First-principles data

| compound | space group | method | remark | result |
|---|---|---|---|---|
| BaSrTi2S6 | P-6m2 | DFT (PBE) | - | conventional cell volume 229.8 Å³; number of formula units Z 1; volume per atom 22.98 Å³ |
| CaNb2O6 | C2/m | PET-MAD-S 1.6+D3(BJ) (machine-learned potential) | doubtful: the cells may differ in a second way, such as a distortion that only some of them made, so their differences needn't come from the stated change | conventional cell volume 244.2 Å³; number of formula units Z 2 |
| chalcopyrite AlCuSe2 | I-42d | PET-OMAD-S (machine-learned potential) | - | conventional cell volume (16 atoms) 340.7 Å³ |
| NaS3Y2 | P-3m1 | DFT (r2SCAN) | - | conventional cell volume 132.2 Å³; number of atoms in the cell 6; volume per atom 22.03 Å³ |
| ZnIn30MoO32 | P4mm | DFT (r2SCAN) | - | conventional cell volume 1158 Å³; number of atoms in the cell 64 |
| Bi3InRb6 | P21/m | r2SCAN+rVV10 | - | conventional cell volume (Z = 2) 868.4 Å³; volume per atom 43.42 Å³ |
| CuCo4InSe8 | F-43m | DFT (r2SCAN) | - | conventional cell volume 1066 Å³; number of atoms in the cell 56 |
| MoN4Ti2 | C2/m | DFT (r2SCAN) | - | conventional cell volume 834.1 Å³; number of atoms in the cell 84; volume per atom 9.930 Å³ |